Simulation summary

At the r²SCAN level, orthorhombic Cr3O8Os (space group Pmmm, No. 47) shows a formation energy of -1.91 eV/atom. At the r²SCAN level, orthorhombic FeMgRhS4 (space group Imma, No. 74) shows a formation energy of -0.82 eV/atom. According to r²SCAN, monoclinic AlF6KLi2 (space group C2/m, No. 12) has a formation energy of -3.46 eV/atom. At the r²SCAN level, hexagonal CCdFKO3 (space group P-6, No. 174) shows a formation energy of -1.94 eV/atom. According to r²SCAN, cubic Cu3Sb4Sc3 (space group I-43d, No. 220) has a formation energy of -0.62 eV/atom. At the r²SCAN+U level, trigonal Cl6CoNi2 (space group P-31m, No. 162) shows a formation energy of -1.05 eV/atom. At the r²SCAN level, Y2AgAu2 (space group I4/mmm) shows a formation energy of -0.71 eV/atom. At the r²SCANh level, SrGd2Al2O7 (space group I4/mmm) shows a formation energy of -3.53 eV/atom. At the PET-OMAD-S (machine-learned potential) level, rhombohedral C5Hf2NbTi2 (space group R3m, No. 160) shows a formation energy of -0.90 eV/atom. At the PBE level, PbPt2Te3 (space group P3m1) shows a formation energy of -0.33 eV/atom. At the r²SCAN+rVV10 level, tetragonal CaOs2Si2 (space group I4/mmm, No. 139) shows a formation energy of -0.57 eV/atom. At the PBE level, hexagonal Cs6Pd2Pt (space group P-6, No. 174) shows a formation energy of 0.04 eV/atom. At the r²SCAN level, cubic ordered Ta0.5Nb0.5 (space group Pm-3m, No. 221) shows a formation energy of 0.01 eV/atom. According to PBE, DyNiO3 (space group Pnma) has a formation energy of -2.19 eV/atom. According to r²SCAN, tetragonal As3Sb2ThU2 (space group P4/nmm, No. 129) has a formation energy of -1.01 eV/atom. At the r²SCAN level, cubic CHf4N3 (space group Pm-3m, No. 221) (remark: doubtful: it includes the strain energy of another functional's geometry) shows a formation energy of -1.83 eV/atom. According to r²SCAN, MoB2P4 (space group R3m) has a formation energy of -0.47 eV/atom. At the PBEsol level, Zr6CuBi2 (space group P-62m) shows a formation energy of -0.35 eV/atom. At the HSE06 level, orthorhombic BrO2SbSr (space group Cmcm, No. 63) shows a formation energy of -2.06 eV/atom. At the r²SCAN+D3(BJ)-ATM level, trigonal C2SiW (space group P3m1, No. 156) shows a formation energy of 0.16 eV/atom. At the r²SCAN level, hexagonal Au5K3 (space group P63/mmc, No. 194) shows a formation energy of -0.33 eV/atom. At the r²SCAN level, Zr3Pb (space group I4/mmm) shows a formation energy of -0.21 eV/atom. According to r²SCAN, TaTiC (space group R3m) has a formation energy of -0.68 eV/atom. At the r²SCAN+rVV10 level, orthorhombic I4Nb10O23 (space group Cmm2, No. 35) shows a formation energy of -2.60 eV/atom. According to revPBE, trigonal AgCuSn2 (space group P-3m1, No. 164) has a formation energy of 0.08 eV/atom. According to r²SCAN, ordered Hf0.5Zr0.5O2 (space group Pc, No. 7) has a formation energy of -3.75 eV/atom. At the r²SCAN+rVV10 level, orthorhombic Hf2I3N3Zr (space group Pmmn, No. 59) shows a formation energy of -1.68 eV/atom. According to PBEsol, hexagonal zirconium monotelluride (ZrTe) (space group P-6m2, No. 187) (remark: doubtful: it includes the strain energy of another functional's geometry) has a formation energy of -0.98 eV/atom. According to r²SCAN, rhombohedral Ga7N10Zr3 (space group R3m, No. 160) has a formation energy of -0.95 eV/atom. According to r²SCAN, rhombohedral CeMgNP (space group R-3m, No. 166) has a formation energy of -1.32 eV/atom. According to r²SCAN, hexagonal CdGdPt (space group P-62m, No. 189) has a formation energy of -0.92 eV/atom. According to r²SCAN, hexagonal Ba2Ge2PtZn (space group P-6m2, No. 187) has a formation energy of -0.73 eV/atom.